| Formula | Symmetry | Case | Functional | Remark | Seebeck coefficient at 300 K (doping 1e+18 per cm³) [μV/K] | Seebeck coefficient at 300 K (doping 1e+19 per cm³) [μV/K] | Seebeck coefficient at 300 K (doping 1e+20 per cm³) [μV/K] | Seebeck coefficient at 300 K (doping 1e+21 per cm³) [μV/K] |
|---|---|---|---|---|---|---|---|---|
| ZrK2Ge2O7 | C2/c | valence-band holes | HSE06+SOC | - | 705 | 507 | 312 | 140 |
| La2O(CN2)2 | C2/c | holes | r²SCAN+SOC | - | 689 | 492 | 297 | 125 |
| Cd2ZnTe2Se | Cmc21 | holes | r²SCAN+SOC | - | 413 | 232 | 114 | 33 |
| strontium gallate | P21/c | valence-band holes | DFT-HSE06 | The holes are so heavy that they may hop rather than move in bands, which the calculation assumes | 721 | 523 | 326 | 144 |